Q: What does r2SCAN+rVV10 give for Re(0001) on TaN(11−20) (ε-TaN structure)?
A: The interfacial work of separation is 3.13 J m-2, the work of adhesion (capped at twice the metal surface energy) is 3.13 J m-2, the contact angle is 91 deg and the interface distance d_int is 1.92 Å.

Q: What does r2SCAN+rVV10 give for Li3Sb(110) with a CdTe(110) overlayer?
A: The interfacial work of separation is 1.05 J m-2, the shortest nearest-neighbour distance across the interface is 2.78 Å and the interface dipole barrier is -0.000376 eV.

Q: What does r2SCAN+rVV10 give for Cu2WS4(001) with a LaS(100) overlayer, lattice match 2 (remark: this method failed a lab check: work of separation)?
A: The interfacial work of separation is 0.839 J m-2.

Q: What does r2SCAN+rVV10 give for P63/mmc GaS(0001) on P42/mnm TiO2(100), fit 3?
A: The interfacial work of separation is 0.250 J m-2, the shortest nearest-neighbour distance across the interface is 3.14 Å and the interface dipole barrier is -0.0474 eV.

Task: estimate the r2SCAN+rVV10 result for rutile-type TiO2(101) covered by Ag(001) (remark: this method failed a lab check: a work of adhesion's change between two substrates).
Answer: interfacial work of separation 0.83 J m-2, work of adhesion (capped at twice the metal surface energy) 0.83 J m-2 and contact angle 111 deg

Q: What does r2SCAN+rVV10 give for Ca2PI(0001) with a Tb(10-11) overlayer (remark: this method failed a lab check: work of separation)?
A: The interfacial work of separation is 0.69 J m-2.

Task: estimate the r2SCAN+rVV10 result for R-3c GaBO3(10-11) on Ibam Ba2ZnAs2(010).
Answer: interfacial work of separation 1.40 J m-2, shortest nearest-neighbour distance across the interface 2.36 Å and interface dipole barrier 1.87 eV

Task: estimate the r2SCAN+rVV10 result for PbS(100) with a BaNiO3(11-20) overlayer.
Answer: interfacial work of separation 0.740 J m-2, shortest nearest-neighbour distance across the interface 2.41 Å and interface dipole barrier -0.0833 eV

Task: estimate the r2SCAN+rVV10 result for Cu2O(111) with a FeAs2(010) overlayer.
Answer: interfacial work of separation 1.73 J m-2, shortest nearest-neighbour distance across the interface 2.07 Å and interface dipole barrier 0.377 eV

Task: estimate the r2SCAN+rVV10 result for NaRhO2(10-14) with an AgScO2(01-12) overlayer.
Answer: interfacial work of separation 2.08 J m-2, shortest nearest-neighbour distance across the interface 2.02 Å and interface dipole barrier 0.59 eV

Task: estimate the r2SCAN+rVV10 result for Ge3N4(10-10) with an In(101) overlayer (remark: this method failed a lab check: work of separation).
Answer: interfacial work of separation 1.81 J m-2

Q: What does r2SCAN+rVV10 give for MnSe(100) with a La2Sn2O7(100) overlayer?
A: The interfacial work of separation is 0.96 J m-2, the shortest nearest-neighbour distance across the interface is 2.00 Å and the interface dipole barrier is 0.07 eV.

Q: What does r2SCAN+rVV10 give for Ag2O3(110) with a MgF2(110) overlayer?
A: The interfacial work of separation is 0.507 J m-2, the shortest nearest-neighbour distance across the interface is 2.07 Å and the interface dipole barrier is 0.439 eV.

Task: estimate the r2SCAN+rVV10 result for GeSe(100) with a cubic HfO2(110) overlayer.
Answer: interfacial work of separation 0.87 J m-2, shortest nearest-neighbour distance across the interface 1.83 Å and interface dipole barrier -1.63 eV

Task: estimate the r2SCAN+rVV10 result for Ag(111) on WC-ended W2C(110) (ζ-Fe2N structure).
Answer: interfacial work of separation 2.37 J m-2, work of adhesion (capped at twice the metal surface energy) 2.37 J m-2, contact angle 24 deg and interface distance d_int 1.86 Å

Q: What does r2SCAN+rVV10 give for Im-3m Ra(111) on Fm-3m Pd(111)?
A: The interfacial work of separation is 2.64 J m-2, the shortest nearest-neighbour distance across the interface is 2.69 Å and the contact potential is -3.05 eV.